* Y2OS2 (P21/c), Mg on Y's site, site 4e at 0.08 0.14 0.32: r2SCAN with HSE06 band edges (remark: further charges may be stable) photoluminescence linewidth at room temperature for recombination of a conduction-band electron with the defect in charge state 0 0.50 eV
* SrV4O9 (P4/n): r2SCAN+U shifted to the HSE06 gap direct-transition absorption onset at α = 1 × 10⁴ cm⁻¹ 4.27 eV, calculated offset of the absorption onset above the band gap 0.27 eV, direct-transition absorption onset at α = 10 × 10⁴ cm⁻¹ 5.71 eV, 589 nm absorption coefficient due to k-conserving transitions 0.00 per μm, maximum theoretical PV efficiency for a 0.5-micrometer-thick absorber (direct absorption only) 0.0 %
* HgCdPo2 (R3m): r2SCAN+rVV10 shortest Cd–Po distance 2.90 Å, shortest Hg–Po distance 2.91 Å
* HfZr2Ti (I-4m2): DFT-r2SCAN R at λ = 450 nm 53 %, R at λ = 550 nm 55 %, R at λ = 633 nm 58 %, R at λ = 650 nm 59 %
* Ba2LaZn2TaO8 (P4/mmm): DFT-r2SCAN m_h (∥ ab) 0.57 m_0
* Mg3Sc4Cu (P4/mmm), (1 1 0) facet, film thickness 4.6 Å: DFT-r2SCAN average distance from each atom to its closest neighbor 2.843 Å, film thickness (nucleus to nucleus) 3.754 Å, shortest interatomic distance 2.557 Å
* Ba3Nb2O2(PO4)4 (P-1), point defect O_i: DFT-HSE06 (2-/0) CTL above the VBM 3.20 eV, (2-/0) CTL below the CBM 1.70 eV
* In3Al2P3Sb2 (R3m), (11-20) surface, 8.4 Å film: DFT-r2SCAN average distance from each atom to its closest neighbor 2.519 Å, film thickness (nucleus to nucleus) 7.821 Å, shortest interatomic distance 2.316 Å
* NaBaRhH6 (F-43m): DFT-HSE06 calculated band gap 4.37 eV
* Ni15Ti4O24 (P-3m1): Boltzmann equation in r2SCAN+U off-diagonal share of the phonon thermal conductivity at room temperature in an r2SCAN+U BTE calculation 4.93 %, mean phonon Γ/ω at room temperature (r2SCAN+U BTE) 1.36 %
* Fd-3m NdMg2(111) on Pmc21 AlGaN2(010) [wurtzite (10-10)]: r2SCAN+rVV10 with HSE06 band edges (remark: this method failed a lab check: a barrier's change between two metals on one substrate; 4f levels left out) Φ_Bn 1.51 eV, Φ_Bp 2.88 eV
* Ag2CdSnSe4 (I-42m): HSE06+SOC undoped thermopower at 600 K with ∇T along a -406 μV/K, undoped thermopower at 900 K with ∇T along a -262 μV/K, Seebeck coefficient along c at zero doping and T = 600 K -430 μV/K, Seebeck coefficient along c at zero doping and T = 900 K -284 μV/K